| Formula | Space group | System | Theory | Remark | Result |
|---|---|---|---|---|---|
| BaAgScSe3 | P2_1/m, no. 11 | at a temperature of 300 K | r2SCAN+rVV10 | - | lattice thermal conductivity κ_L in the a direction 1.1 W m-1 K-1; lattice thermal conductivity κ_l in the b direction 1.9 W m-1 K-1; lattice thermal conductivity along the c axis 1.2 W m-1 K-1 |
| NaCl-type RhN | - | - | r2SCAN meta-GGA | the magnetic order is undecided | net magnetic moment μ 0.09 μB per atom |
| cubic TiN(100) grown on cubic TiPtGe(100) | - | - | r2SCAN+rVV10 | this method failed a lab check: work of separation | work per unit area to separate the interface into two free surfaces 1.73 J m-2 |
| PtRhO4 | P2/m, no. 10 | - | r2SCAN meta-GGA | - | electronic density of states N(E_F) with SO coupling 0.39 per eV per atom; atomisation energy per atom including spin-orbit effects 4.43 eV per atom |
| BiGaO2S | P4mm, no. 99 | hole transport | HSE06 with spin–orbit coupling | - | Seebeck coefficient at 300 K and a carrier concentration of 1e+18 cm⁻³ 565 μV K⁻¹; Seebeck coefficient at 300 K and a carrier concentration of 1e+19 cm⁻³ 370 μV K⁻¹; Seebeck coefficient at 300 K and a carrier concentration of 1e+20 cm⁻³ 196 μV K⁻¹; Seebeck coefficient at 300 K and a carrier concentration of 1e+21 cm⁻³ 118 μV K⁻¹ |
| C2H6Hg | P2_1/c, no. 14 | under 0.5 GPa | rev-vdW-DF2 | doubtful | harmonic average of the effective mass of holes over crystal directions 1.919 m0 |
| Sr5AgZn2 | I4/mcm, no. 140 | - | r2SCAN meta-GGA | - | main component V_zz of the EFG tensor at Ag -4.59 ×10²¹ V/m²; EFG asymmetry (Ag) 0.00; main component V_zz of the EFG tensor at Zn 2.14 ×10²¹ V/m²; EFG asymmetry (Zn) 0.67; modulus of the zinc nuclear quadrupole coupling e²Qq/h 6.31 MHz; highest-frequency Zn NQR line 1.76 MHz |
| Mn(AsF6)2 | I-42d, no. 122 | - | r2SCAN+U and HSE06 | signs depend on the cell's orientation | piezoelectric polarisation per unit strain, e14 0.02 C/m²; piezoelectric polarisation per unit strain, e36 -0.03 C/m² |
| PbCd3(CO3)4 | R32, no. 155 | - | r2SCAN meta-GGA | - | electron eff. mass (ab plane) 3.1 m0; electron mass parallel to the c-axis 5.5 m0 |
| WRu3 | P-6m2, no. 187 | - | r2SCAN meta-GGA | - | compression modulus 328 GPa |
| CaTe2O5 | Pbcn | - | r2SCAN meta-GGA | - | elastic modulus c44 14.9 GPa; elastic modulus c55 41.6 GPa; elastic modulus c66 22.5 GPa |
| LaY2Sb3 | P-3m1, no. 164 | - | r2SCAN+rVV10 | - | plasma frequency 1.83 eV; root-mean-square Fermi velocity 6.11 ×10⁵ m/s; ρλ 91.3 ×10⁻¹⁶ Ω m²; ω_p,min 1.82 eV; maximum plasma frequency 1.84 eV; resistivity × MFP along the best axis 90.9 ×10⁻¹⁶ Ω m² |